Ga22Ir7Li11Pt4 in C2/m by BEEF-vdW => unit cell volume (88 atoms) 1291 Å³, volume per atom 14.67 Å³
Ni2NpSi2 in I4/mmm by PBEsol (remark: not the ground state) => volume of the unit cell (Z = 2) 144.2 Å³, volume per atom 14.42 Å³
ordered Sn0.25Si0.25Ge0.5 in P3m1 by PBEsol => volume of the unit cell (8 atoms) 206.8 Å³
LiPbRuTa in F-43m by PBEsol => volume of the unit cell 254.9 Å³, number of formula units Z 4, volume per atom 15.93 Å³
BaSr2Mg2As4 in C2/m by PET-OMat-S (machine-learned potential) => unit cell volume 508.6 Å³, number of formula units Z 2
BaTiO(BO3)F in P63 by r2SCAN => unit cell volume 205.0 Å³, number of formula units Z 2, volume per atom 12.81 Å³
GeNiTi in Pnma by r2SCAN => volume of the conventional unit cell (12 atoms) 164.7 Å³
CoHf3In2Zr3 in P-62m by PET-OMat-S (machine-learned potential) => unit-cell volume 190.9 Å³, number of atoms in the cell 9
Mo6W in C2/m by PET-OMAD-S (machine-learned potential) => unit cell volume 215.4 Å³, number of atoms in the cell 14
Cu2HgSiTe2Se2 in C2 by r²SCAN+rVV10 => cell volume V (Z = 2) 396.5 Å³
BaBiFMg in P4/nmm by PET-OMAD-S (machine-learned potential) => unit cell volume 210.1 Å³, number of formula units Z 2, volume per atom 26.27 Å³
C6H8O4 in P1 by rVV10 => cell volume (18 atoms) 156.1 Å³